Calculated properties

formula	space group	case	theory	mean radial shift ⟨Δr⟩ of the defect's first neighbours (negative if inward) [Å]	maximum host-atom displacement Δr_max [Å]
PdSe6Cl2	P21/c, monoclinic	neutral Pd vacancy (V_Pd), 36-atom supercell	r²SCAN+rVV10	-0.024	0.370